First-principles data

| crystal | symmetry | theory | ΔEf [eV atom⁻¹] |
|---|---|---|---|
| BaLaBiNiO6 | P1 | r2SCAN+U | -2.25 |
| SnBiP2 | #166 | r2SCAN | 0.08 |
| Ti6Ir5Ga | C2/m | r2SCAN | -0.88 |
| Cs2Mg3Te4 | #72 | r2SCANh | -1.28 |
| SrCuAs | #194 | r2SCAN | -0.94 |
| thortveitite-type In2Ge2O7 | #12 | MACE-MPA-0 (machine-learned potential) | -1.79 |
| Pb2Sn2Te3Se | Cm | r2SCAN | -0.42 |
| ScPd2Ga | #194 | PBEsol | -0.86 |